Simulation summary

Within r2SCAN, CaY₂Si₂ [No. 127] (remark: metallic, and in good metals electrons carry most of the heat) is found to have a B/G of 1.35, a longitudinal elastic wave velocity (vl) of 6.07 km/s, a transverse wave speed cT of 3.71 km/s, a Debye velocity of 4.09 km/s, a θD of 422 K and a glass limit of κ_lat of 0.90 W m⁻¹ K⁻¹. Within r2SCAN, V3PtB4 [Pmmm] (remark: metallic, and in good metals electrons carry most of the heat) is found to have a B/G of 1.67, a longitudinal elastic wave velocity (vl) of 7.55 km/s, a transverse wave speed cT of 4.36 km/s, a Debye velocity of 4.84 km/s, a θD of 682 K and a glass limit of κ_lat of 2.0 W m⁻¹ K⁻¹. C₇H₁₀Al₃FNO₁₂P₃ [No. 2] was studied in r2SCAN+rVV10, where its B/G equals 2.29, its longitudinal elastic wave velocity (vl) equals 6.23 km/s, its transverse wave speed cT equals 3.27 km/s, its Debye velocity equals 3.66 km/s, its θD equals 499 K and its glass limit of κ_lat equals 1.5 W m⁻¹ K⁻¹. Tl₂MnInO₆ [No. 1] was studied in r2SCAN, where its B/G equals 2.55, its longitudinal elastic wave velocity (vl) equals 4.87 km/s, its transverse wave speed cT equals 2.47 km/s, its Debye velocity equals 2.77 km/s, its θD equals 354 K and its glass limit of κ_lat equals 1.0 W m⁻¹ K⁻¹. Within r2SCAN, NiHf₈Te₆ [No. 59] (remark: metallic, and in good metals electrons carry most of the heat) is found to have a B/G of 1.64, a longitudinal elastic wave velocity (vl) of 3.45 km/s, a transverse wave speed cT of 2.00 km/s, a Debye velocity of 2.22 km/s, a θD of 226 K and a glass limit of κ_lat of 0.49 W m⁻¹ K⁻¹. Within r2SCAN, BaCu(CO₃)₂ [No. 2] is found to have a B/G of 2.25, a longitudinal elastic wave velocity (vl) of 3.98 km/s, a transverse wave speed cT of 2.10 km/s, a Debye velocity of 2.35 km/s, a θD of 296 K and a glass limit of κ_lat of 0.82 W m⁻¹ K⁻¹. Within r2SCAN+U, MnH₂CPO₆ [No. 12] is found to have a B/G of 3.45, a longitudinal elastic wave velocity (vl) of 5.40 km/s, a transverse wave speed cT of 2.47 km/s, a Debye velocity of 2.78 km/s, a θD of 378 K and a glass limit of κ_lat of 1.2 W m⁻¹ K⁻¹. Within r2SCAN, Ru₂AlGe [No. 123] (remark: metallic, and in good metals electrons carry most of the heat) is found to have a B/G of 1.99, a longitudinal elastic wave velocity (vl) of 6.45 km/s, a transverse wave speed cT of 3.54 km/s, a Debye velocity of 3.94 km/s, a θD of 496 K and a glass limit of κ_lat of 1.3 W m⁻¹ K⁻¹.